DFT results

HSE06+D3 gives La2SeS2 [P-3m1] a conventional cell volume (5 atoms) of 133.2 Å³.
PBE predicts that LuBiAl2O6 [P4/mmm] has a unit cell volume (Z = 1) of 105.6 Å³.
HSE06 predicts that BiO2 [C2/c] has a unit cell volume (24 atoms) of 349.0 Å³.
r2SCAN predicts that Ga2Pt3La [P6/mmm] has a conventional cell volume of 109.8 Å³ and a number of formula units Z of 1.
MACE-MPA-0 (machine-learned potential) predicts that Au4Ti [Pnma] has a unit-cell volume of 349.0 Å³ and a number of formula units Z of 4.
rev-vdW-DF2 gives Al2In2N3Sb [P3m1] a cell volume (8 atoms) of 133.5 Å³.
OFR2 predicts that Nb2TiCN2 [P-3m1] has a conventional cell volume of 62.58 Å³, a number of atoms in the cell of 6 and a volume per atom of 10.43 Å³.
PBEsol gives Cr3Hf4C2N5 [R3m] a unit cell volume (hexagonal axes) of 430.6 Å³ and a number of formula units Z of 3.
r2SCAN predicts that Sc8C3N [R-3m] has a unit cell volume (hexagonal axes, Z = 3) of 618.1 Å³.
r2SCAN predicts that BiBaO2Cl [Cmcm] has a volume of the conventional unit cell (20 atoms) of 441.8 Å³.
GFN1-xTB (tight binding) predicts that SiGe [Cm] has a unit cell volume (24 atoms) of 555.2 Å³.
r2SCAN gives AuRb2F [R-3m] a volume of the conventional unit cell (hexagonal axes) of 363.5 Å³, a number of formula units Z of 3 and a volume per atom of 30.29 Å³.
r2SCAN predicts that SnZn2MgSe4 [I-42m] has a volume of the conventional unit cell (Z = 2) of 431.0 Å³.
r2SCAN predicts that hexagonal NiMg2 has a unit cell volume (Z = 6) of 299.5 Å³.
LDA predicts that Cu2TiMg [P4/mmm] has a volume of the unit cell of 56.37 Å³ and a number of atoms in the cell of 4.
PBEsol gives Ta3W [Pm-3n] a unit cell volume of 139.5 Å³, a number of atoms in the cell of 8 and a volume per atom of 17.44 Å³.
optB86b-vdW predicts that B1 potassium iodide has a conventional cell volume of 345.1 Å³ and a number of formula units Z of 4.
PBEsol gives Pb4MgSe5 [C2/m] a unit cell volume (Z = 2) of 536.5 Å³ and a volume per atom of 26.83 Å³.
r2SCAN gives Au2Ce2O2TeS [Imma] a volume of the conventional unit cell of 644.6 Å³ and a number of atoms in the cell of 32.
r2SCAN+rVV10 gives RuNbO5 [P21/c] a unit cell volume of 623.8 Å³ and a number of formula units Z of 8.
PBE+D3(BJ) gives MoTiTe2Se2 [P-6m2] a volume of the conventional unit cell of 134.2 Å³, a number of atoms in the cell of 6 and a volume per atom of 22.37 Å³.
r2SCAN predicts that alpha-C2SH (Ca2SiO5H2) has a unit cell volume (Z = 8) of 921.6 Å³ and a volume per atom of 11.52 Å³.
LDA gives Al2Rh [Fm-3m] a volume of the conventional unit cell (Z = 4) of 193.3 Å³.
r2SCAN+rVV10 predicts that Sr2TeBr2 [P-3m1] has a unit cell volume (Z = 1) of 174.8 Å³.